Calculated properties

| compound | space group | functional | remark | result |
|---|---|---|---|---|
| NiAs on GaN(10-10) | - | r2SCAN with HSE06 band edges | this method failed its lab check | electron barrier 0.92 eV; hole barrier 2.23 eV |
| Au1 Ba1 In2 Si1 | I4mm | r2SCAN | - | volume 25.2 Å³ per atom |
| Cd2 Mg1 O3 | Cc | r2SCAN + spin-orbit coupling | The undoped crystal's own electrons and holes change the coefficient by 10 μV/K or more up to 10¹⁸ per cm³ at 900 K, and the second set's often at heavier doping and lower temperature too. Those values hang on the gap, and on giving electrons and holes the same relaxation time. r2SCAN usually makes a gap too narrow. HSE06 gives these bands a gap of 2.01 eV | undoped conductivity over relaxation time (best conducting, 600 K) 0.00037 ×10¹⁸ per Ω m s; undoped conductivity over relaxation time (best conducting, 900 K) 0.021 ×10¹⁸ per Ω m s; undoped conductivity over relaxation time (second, 600 K) 0.00035 ×10¹⁸ per Ω m s; undoped conductivity over relaxation time (second, 900 K) 0.020 ×10¹⁸ per Ω m s; undoped conductivity over relaxation time (third, 600 K) 0.00035 ×10¹⁸ per Ω m s; undoped conductivity over relaxation time (third, 900 K) 0.020 ×10¹⁸ per Ω m s |
| Dy1 Ga1 | Cmcm | r2SCAN | - | bulk modulus 74 GPa |